First-principles data

r2SCAN + SOC gives BeHg2Te3 [#36] (remark: The undoped crystal's own electrons and holes change the coefficient by 10 μV/K or more up to 10¹⁸ per cm³ at 900 K, and the second set's often at heavier doping and lower temperature too. Those values hang on the gap, and on giving electrons and holes the same relaxation time. r2SCAN usually makes a gap too narrow. HSE06 gives these bands a gap of 0.93 eV) a undoped Seebeck coefficient (c, 300 K) of -908 μV/K, a undoped Seebeck coefficient (c, 600 K) of -415 μV/K and a undoped Seebeck coefficient (c, 900 K) of -232 μV/K.
HSE06 + SOC predicts that InScSe2 [#160] has a undoped Seebeck coefficient (a, 300 K) of -109 μV/K, a undoped Seebeck coefficient (a, 600 K) of -80 μV/K, a undoped Seebeck coefficient (a, 900 K) of -60 μV/K, a undoped Seebeck coefficient (c, 300 K) of 273 μV/K, a undoped Seebeck coefficient (c, 600 K) of 180 μV/K and a undoped Seebeck coefficient (c, 900 K) of 159 μV/K.
HSE06 + SOC predicts that Bi3CaO6 [#148] has a undoped Seebeck coefficient (a, 300 K) of 10 μV/K, a undoped Seebeck coefficient (a, 600 K) of 22 μV/K, a undoped Seebeck coefficient (a, 900 K) of 32 μV/K, a undoped Seebeck coefficient (c, 300 K) of 8 μV/K, a undoped Seebeck coefficient (c, 600 K) of 14 μV/K and a undoped Seebeck coefficient (c, 900 K) of 17 μV/K.
r2SCAN + SOC gives SnPtTe [#29] (remark: The undoped crystal's own electrons and holes change the coefficient by 10 μV/K or more up to 10¹⁹ per cm³ at 300 K, up to 10²⁰ at 600 K and up to 10²⁰ at 900 K, and the second set's often at heavier doping and lower temperature too. Those values hang on the gap, and on giving electrons and holes the same relaxation time. r2SCAN usually makes a gap too narrow. HSE06 gives these bands a gap of 0.17 eV) a undoped Seebeck coefficient (300 K) of 105 μV/K, a undoped Seebeck coefficient (600 K) of 85 μV/K and a undoped Seebeck coefficient (900 K) of 47 μV/K.
HSE06 + SOC predicts that Cd2OSe [I-42d] has a undoped Seebeck coefficient (600 K) of -579 μV/K and a undoped Seebeck coefficient (900 K) of -392 μV/K.
HSE06 + SOC gives RhAsO4 [I41md] a undoped Seebeck coefficient (a, 900 K) of -739 μV/K and a undoped Seebeck coefficient (c, 900 K) of -593 μV/K.
r2SCAN + SOC predicts that Al2BaTe4 [#66] has a undoped Seebeck coefficient (a, 900 K) of -416 μV/K, a undoped Seebeck coefficient (b, 900 K) of -483 μV/K and a undoped Seebeck coefficient (c, 900 K) of -571 μV/K.
r2SCAN + SOC predicts that IrF3 [R-3c] (remark: The undoped crystal's own electrons and holes change the coefficient by 10 μV/K or more up to 10¹⁸ per cm³ at 900 K, and the second set's often at heavier doping and lower temperature too. Those values hang on the gap, and on giving electrons and holes the same relaxation time. r2SCAN usually makes a gap too narrow. HSE06 gives these bands a gap of 3.11 eV) has a undoped Seebeck coefficient (a, 900 K) of -563 μV/K and a undoped Seebeck coefficient (c, 900 K) of -555 μV/K.
r2SCAN + SOC gives Cu3AsSe3S [#8] (remark: The undoped crystal's own electrons and holes change the coefficient by 10 μV/K or more up to 10²¹ per cm³ at 300 K, up to 10²¹ at 600 K and up to 10²¹ at 900 K, and the second set's often at heavier doping and lower temperature too. Those values hang on the overlap, and on giving electrons and holes the same relaxation time. r2SCAN can close a real gap. HSE06 gives these bands no gap) a undoped Seebeck coefficient (300 K) of 26 μV/K, a undoped Seebeck coefficient (600 K) of 40 μV/K and a undoped Seebeck coefficient (900 K) of 47 μV/K.
r2SCAN + SOC predicts that SrAl2Ge2 [P-3m1] (remark: The undoped crystal's own electrons and holes change the coefficient by 10 μV/K or more up to 10²⁰ per cm³ at 300 K, up to 10²⁰ at 600 K and up to 10²⁰ at 900 K, and the second set's often at heavier doping and lower temperature too. Those values, of which some even have their sign reversed, hang on the overlap, and on giving electrons and holes the same relaxation time. r2SCAN can close a real gap. HSE06 gives these bands no gap) has a undoped Seebeck coefficient (a, 300 K) of -66 μV/K, a undoped Seebeck coefficient (a, 600 K) of -88 μV/K, a undoped Seebeck coefficient (a, 900 K) of -99 μV/K, a undoped Seebeck coefficient (c, 300 K) of 19 μV/K, a undoped Seebeck coefficient (c, 600 K) of 39 μV/K and a undoped Seebeck coefficient (c, 900 K) of 48 μV/K.
r2SCAN + SOC gives GaZnCuSe3 [#8] (remark: The undoped crystal's own electrons and holes change the coefficient by 10 μV/K or more up to 10¹⁸ per cm³ at 600 K and up to 10¹⁹ at 900 K, and the second set's often at heavier doping and lower temperature too. Those values, of which some even have their sign reversed, hang on the gap, and on giving electrons and holes the same relaxation time. r2SCAN usually makes a gap too narrow. HSE06 gives these bands a gap of 1.17 eV) a undoped Seebeck coefficient (best conducting, 300 K) of -215 μV/K, a undoped Seebeck coefficient (best conducting, 600 K) of -87 μV/K, a undoped Seebeck coefficient (best conducting, 900 K) of -52 μV/K, a undoped Seebeck coefficient (second, 300 K) of -589 μV/K, a undoped Seebeck coefficient (second, 600 K) of -304 μV/K and a undoped Seebeck coefficient (second, 900 K) of -219 μV/K.
HSE06 + SOC predicts that Ta2Rh2InSb [I-42d] has a undoped Seebeck coefficient (900 K) of -199 μV/K.
HSE06 + SOC gives TlSe-type GaInSe2 a undoped Seebeck coefficient (a, 300 K) of 142 μV/K, a undoped Seebeck coefficient (a, 600 K) of 127 μV/K, a undoped Seebeck coefficient (a, 900 K) of 113 μV/K, a undoped Seebeck coefficient (c, 300 K) of -264 μV/K, a undoped Seebeck coefficient (c, 600 K) of -217 μV/K and a undoped Seebeck coefficient (c, 900 K) of -207 μV/K.
r2SCAN + SOC predicts that La2Pt2O7 [Fd-3m] (remark: The undoped crystal's own electrons and holes change the coefficient by 10 μV/K or more up to 10¹⁹ per cm³ at 900 K, and the second set's often at heavier doping and lower temperature too. Those values, of which some even have their sign reversed, hang on the gap, and on giving electrons and holes the same relaxation time. r2SCAN usually makes a gap too narrow. HSE06 gives these bands a gap of 2.43 eV; The holes are so heavy that they may hop rather than move in bands, which the calculation assumes) has a undoped Seebeck coefficient (600 K) of -881 μV/K and a undoped Seebeck coefficient (900 K) of -601 μV/K.
r2SCAN + SOC gives Se2S [#4] a undoped Seebeck coefficient (best conducting, 900 K) of -293 μV/K and a undoped Seebeck coefficient (third, 900 K) of 294 μV/K.
HSE06 + SOC gives monoclinic Cu2SiS3 a undoped Seebeck coefficient (900 K) of -273 μV/K.